[r2SCAN+rVV10 with HSE06 band edges] 3R-WSe2, Nb-for-W substitution (Nb_W): E(0/−1) - E_VBM = 0.09 eV, E_CBM - E(0/−1) = 1.45 eV
[r2SCAN+rVV10 with HSE06 band edges] orthorhombic calcium bromide (110)/cubic silicon(110): E_v(CaBr2) - E_v(Si) = -2.39 eV, E_c(CaBr2) - E_c(Si) = 2.38 eV